Computed values

Sc$_{3}$IrPd$_{2}$Al$_{3}$ (No. 189) was studied in DFT (r2SCAN), where its ε$_{2}$ at 3 eV excluding the intraband (Drude) term equals 12 and its ε$_{2}$ at 5 eV excluding the intraband (Drude) term equals 8.1.

Sr2MgRh4Sb3 (P-4m2) was studied in DFT (r2SCAN), where its ε$_{2}$ at 3 eV excluding the intraband (Drude) term equals 8.0 and its ε$_{2}$ at 5 eV excluding the intraband (Drude) term equals 5.0.

Within r2SCAN+rVV10, Mg$_{2}$In$_{5}$Bi$_{5}$ (No. 12) is found to have an ε$_{2}$ at 3 eV excluding the intraband (Drude) term of 13 and an ε$_{2}$ at 5 eV excluding the intraband (Drude) term of 4.2.

Within DFT (r2SCAN), La$_{2}$MgIr$_{4}$Si$_{3}$ (No. 115) is found to have an ε$_{2}$ at 3 eV excluding the intraband (Drude) term of 15 and an ε$_{2}$ at 5 eV excluding the intraband (Drude) term of 8.3.

Y$_{6}$MgNi$_{2}$ (No. 71) was studied in DFT (r2SCAN), where its ε$_{2}$ at 0.5 eV excluding the intraband (Drude) term equals 57, its ε$_{2}$ at 0.75 eV excluding the intraband (Drude) term equals 49, its ε$_{2}$ at 1 eV excluding the intraband (Drude) term equals 37, its ε$_{2}$ at 1.25 eV excluding the intraband (Drude) term equals 31, its ε$_{2}$ at 1.5 eV excluding the intraband (Drude) term equals 24 and its ε$_{2}$ at 2 eV excluding the intraband (Drude) term equals 16.

Sc$_{6}$AsP$_{3}$S$_{2}$ (No. 12) was studied in DFT (r2SCAN), where its ε$_{2}$ at 3 eV excluding the intraband (Drude) term equals 10 and its ε$_{2}$ at 5 eV excluding the intraband (Drude) term equals 8.5.

YSc$_{2}$ (No. 166) was studied in DFT (r2SCAN), where its ε$_{2}$ at 0.5 eV excluding the intraband (Drude) term equals 60, its ε$_{2}$ at 0.75 eV excluding the intraband (Drude) term equals 34, its ε$_{2}$ at 1 eV excluding the intraband (Drude) term equals 26, its ε$_{2}$ at 1.25 eV excluding the intraband (Drude) term equals 29, its ε$_{2}$ at 1.5 eV excluding the intraband (Drude) term equals 25 and its ε$_{2}$ at 2 eV excluding the intraband (Drude) term equals 20.

Within DFT (r2SCAN), MgNi$_{4}$Al$_{8}$ (No. 139) is found to have an ε$_{2}$ at 0.5 eV excluding the intraband (Drude) term of 82, an ε$_{2}$ at 0.75 eV excluding the intraband (Drude) term of 62, an ε$_{2}$ at 1 eV excluding the intraband (Drude) term of 49, an ε$_{2}$ at 1.25 eV excluding the intraband (Drude) term of 29, an ε$_{2}$ at 1.5 eV excluding the intraband (Drude) term of 28 and an ε$_{2}$ at 2 eV excluding the intraband (Drude) term of 17.

Mg$_{2}$NiPt (No. 225) was studied in DFT (r2SCAN), where its ε$_{2}$ at 3 eV excluding the intraband (Drude) term equals 9.2 and its ε$_{2}$ at 5 eV excluding the intraband (Drude) term equals 4.8.

Within DFT (r2SCAN), Y$_{2}$Pd$_{2}$Si (No. 15) is found to have an ε$_{2}$ at 0.5 eV excluding the intraband (Drude) term of 52, an ε$_{2}$ at 0.75 eV excluding the intraband (Drude) term of 43, an ε$_{2}$ at 1 eV excluding the intraband (Drude) term of 38, an ε$_{2}$ at 1.25 eV excluding the intraband (Drude) term of 34, an ε$_{2}$ at 1.5 eV excluding the intraband (Drude) term of 25 and an ε$_{2}$ at 2 eV excluding the intraband (Drude) term of 18.

Within DFT (r2SCAN), Ca$_{2}$Zn$_{12}$Ga$_{5}$ (No. 166) is found to have an ε$_{2}$ at 0.5 eV excluding the intraband (Drude) term of 137, an ε$_{2}$ at 0.75 eV excluding the intraband (Drude) term of 102, an ε$_{2}$ at 1 eV excluding the intraband (Drude) term of 76, an ε$_{2}$ at 1.25 eV excluding the intraband (Drude) term of 65, an ε$_{2}$ at 1.5 eV excluding the intraband (Drude) term of 50 and an ε$_{2}$ at 2 eV excluding the intraband (Drude) term of 34.

Within DFT (r2SCAN), Ta$_{3}$Be$_{2}$B$_{4}$ (No. 12) is found to have an ε$_{2}$ at 3 eV excluding the intraband (Drude) term of 16 and an ε$_{2}$ at 5 eV excluding the intraband (Drude) term of 9.7.